r²SCAN+rVV10 gives Mn7Sb2S10 [C2/m] a volume of the unit cell (Z = 2) of 736.1 Å³.
DFT-r2SCAN predicts that monoclinic Ba2C3 [C2/m, #12] has a volume of the unit cell of 207.9 Å³ and a number of atoms in the cell of 10.
r²SCAN+rVV10 predicts that monoclinic VTaBaO6 [P2_1, #4] has a volume of the unit cell (Z = 2) of 233.8 Å³.
MACE-MPA-0 (machine-learned potential) predicts that Y3ScNi4Sb4 [P-43m] has a volume of the unit cell (12 atoms) of 251.8 Å³.
rev-vdW-DF2 predicts that CuO [Cmce] has a volume of the unit cell of 164.3 Å³, a number of atoms in the cell of 16 and a volume per atom of 10.27 Å³.
DFT-r2SCAN gives RuRhPt [Pmmn] a volume of the unit cell of 84.90 Å³ and a number of formula units Z of 2.
DFT-PBEsol gives tetragonal SnHfSe4 [P-4m2, #115] a volume of the unit cell (6 atoms) of 145.8 Å³.
DFT-r2SCAN predicts that monoclinic GaAlIn4N6 [Pm, #6] has a volume of the unit cell of 166.7 Å³ and a number of formula units Z of 1.
r²SCAN+rVV10 predicts that tetragonal Zn4CdHg3Se8 [P-4, #81] has a volume of the unit cell (16 atoms) of 405.9 Å³.
EAM (force field) predicts that tetragonal WTa2 [P4/mmm, #123] has a volume of the unit cell of 102.9 Å³, a number of formula units Z of 2 and a volume per atom of 17.16 Å³.
DFT-PBEsol predicts that rhombohedral Bi2Al5AsSb2 [R3m, #160] has a volume of the unit cell (hexagonal axes) of 867.5 Å³ and a number of atoms in the cell of 30.
PET-MAD-S 1.6 (machine-learned potential) predicts that cubic AgLu [Pm-3m, #221] has a volume of the unit cell (Z = 1) of 43.68 Å³.
WC predicts that half-Heusler SnPtSc has a volume of the unit cell of 257.4 Å³, a number of atoms in the cell of 12 and a volume per atom of 21.45 Å³.
r²SCAN+rVV10 gives rhombohedral TcAl4ZnS8 [R-3m, #166] a volume of the unit cell (hexagonal axes, 84 atoms) of 1493 Å³ and a volume per atom of 17.77 Å³.
HSEsol predicts that orthorhombic PtCo5NbTi [Pmm2, #25] has a volume of the unit cell of 92.96 Å³ and a number of atoms in the cell of 8.
SG4 predicts that monoclinic Cu3Ag2 [C2/m, #12] has a volume of the unit cell of 135.8 Å³ and a number of atoms in the cell of 10.
r²SCAN+rVV10 predicts that tetragonal OsCs2OCl5 [I4mm, #107] has a volume of the unit cell (18 atoms) of 504.0 Å³ and a volume per atom of 28.00 Å³.
DFT-r2SCAN predicts that tetragonal GaAg2BO4 [I-4, #82] has a volume of the unit cell (Z = 2) of 179.8 Å³ and a volume per atom of 11.24 Å³.
DFT-r2SCAN gives Ir2PdGa [P4/mmm] a volume of the unit cell (Z = 1) of 57.08 Å³ and a volume per atom of 14.27 Å³.
SevenNet-l3i5 (machine-learned potential) gives WC-type NbN [P-6m2] a volume of the unit cell (2 atoms) of 22.22 Å³ and a volume per atom of 11.11 Å³.
DFT-r2SCAN predicts that half-Heusler SnPtMg has a volume of the unit cell of 249.7 Å³, a number of formula units Z of 4 and a volume per atom of 20.81 Å³.
DFT-PBEsol gives cubic In3Lu [Pm-3m, #221] a volume of the unit cell (Z = 1) of 92.60 Å³.
SevenNet-l3i5 (machine-learned potential) predicts that rhombohedral AlCu6Ni [R-3m, #166] has a volume of the unit cell (hexagonal axes) of 287.9 Å³, a number of formula units Z of 3 and a volume per atom of 12.00 Å³.
PET-MAD-S 1.6 (machine-learned potential) predicts that orthorhombic ZnCu2GeSe4 [Fmm2, #42] has a volume of the unit cell (Z = 4) of 699.0 Å³.